Calculated properties

ZrFeZn₄ in F4̄3m / HSE06 / theoretical E_gap 0.00 eV
Nb₅GaB₂ in I4/mcm / r²SCAN / theoretical E_gap 0.00 eV
SrLu₂O₄ (strontium lutetium oxide) in Fd3̄m / SOGGA / theoretical E_gap 3.12 eV
Cs₂KPaSe₄ in P2/m / HSE06 / theoretical E_gap 2.22 eV